Simulation summary

Q: What does harmonic phonons in HSE06 (as a correction to r2SCAN's) give for wurtzstannite Cu2ZnGeS4?
A: The mean phonon frequency by HSE06 is 212 cm⁻¹, the zero-point energy by HSE06 is 39.4 meV per atom, the lowest phonon among the waves that double the cell (negative if imaginary) by HSE06 is 51 cm⁻¹, the top of the phonon spectrum by HSE06 is 417 cm⁻¹, the root-mean-square displacement of Ge along one axis at 0 K by HSE06 is 0.0397 Å and the mean force constant of Ge by HSE06 is 259 N/m.